beta-FeP4 (space group #15) by PBE => unit-cell volume 586.0 Å³, number of atoms in the cell 40
CuZnO2 (space group #12) by r2SCAN => unit-cell volume 151.6 Å³, number of atoms in the cell 16, volume per atom 9.475 Å³
CoW3 (space group #225) by EAM (force field) => unit-cell volume (Z = 4) 243.1 Å³
Rb2LiYBr6 elpasolite (space group #225) by r²SCAN+rVV10 => unit-cell volume (Z = 4) 1280 Å³
Mn2Ag2F7 (space group Imma) by PBE+U => unit-cell volume (Z = 4) 645.5 Å³
TaFeSb (space group #186) by r2SCAN => unit-cell volume 101.7 Å³, number of atoms in the cell 6, volume per atom 16.94 Å³
Ag2Sc4BiAsSe4 (space group C222) by LDA => unit-cell volume 653.1 Å³, number of formula units Z 2
ordered Hf0.25Ti0.75S0.75Se1.25 (space group #6) by r²SCAN+D3(BJ) => unit-cell volume (12 atoms) 260.4 Å³, volume per atom 21.70 Å³
LiYSe2 (space group #166) by PBEsol => unit-cell volume (hexagonal axes, 12 atoms) 267.0 Å³
MgCu2-type LaAl2 by PET-OMat-S (machine-learned potential) => unit-cell volume 542.0 Å³, number of atoms in the cell 24
Lu5Sb3S (space group #193) by PBEsol => unit-cell volume (18 atoms) 409.1 Å³
NaGa2H7 (space group Pc) by r2SCAN => unit-cell volume 298.6 Å³, number of formula units Z 2
Lu3TaO7 (space group #20) by PBE0 => unit-cell volume (Z = 4) 565.0 Å³
SnGe2SeS2 (space group #8) by PBEsol => unit-cell volume 259.4 Å³, number of formula units Z 2
Sr3CdTa8O24 (space group #162) by HSE06 => unit-cell volume 506.2 Å³, number of atoms in the cell 36, volume per atom 14.06 Å³
VGa (space group #63) by vdW-DF3-opt2 => unit-cell volume (Z = 4) 111.2 Å³
1T-PtS2 (space group #164) by LDA => unit-cell volume 49.71 Å³, number of atoms in the cell 3
periclase (MgO) by PBE+D3 => unit-cell volume (Z = 4) 74.48 Å³
Cs2CuO2 (space group #71) by r2SCAN => unit-cell volume (10 atoms) 262.3 Å³
Sc3ZrAs2 (space group P-4m2) by PET-MAD-S 1.6 (machine-learned potential) => unit-cell volume 120.2 Å³, number of formula units Z 1, volume per atom 20.04 Å³
B1 BaS by PBEsol => unit-cell volume (Z = 4) 255.9 Å³
In3NPAs (space group P3m1) by PET-OMat-S (machine-learned potential) => unit-cell volume (6 atoms) 142.6 Å³
beta-MoB2 (space group #166) by PET-OMat-S (machine-learned potential) => unit-cell volume (hexagonal axes) 165.5 Å³, number of formula units Z 6, volume per atom 9.197 Å³
Ag4Cu4Bi3Sb (space group #215) by HSE06 => unit-cell volume 250.6 Å³, number of atoms in the cell 12, volume per atom 20.88 Å³
Mg3ZnO4 (space group #65) by revPBE+U+D3(BJ)-ATM => unit-cell volume 151.4 Å³, number of formula units Z 2
CaAlAsO (space group #186) by r²SCAN+D3(BJ) => unit-cell volume 146.0 Å³, number of atoms in the cell 8, volume per atom 18.25 Å³
Co3Mn7O11 (space group #1) by r²SCAN+U => unit-cell volume 228.3 Å³, number of formula units Z 1, volume per atom 10.87 Å³
Cu2NiMn3O8 (space group #212) by r2SCAN => unit-cell volume 558.3 Å³, number of formula units Z 4
Sr3CaP3 (space group #198) by r²SCAN+rVV10 => unit-cell volume 752.6 Å³, number of formula units Z 4
La2FeMnO6 (space group #225) by PET-OMat-S (machine-learned potential) => unit-cell volume (Z = 4) 484.3 Å³
ThHfO4 (space group #88) by r2SCAN => unit-cell volume (24 atoms) 322.3 Å³
Nb4W5 (space group #139) by PBEsol => unit-cell volume (Z = 2) 294.6 Å³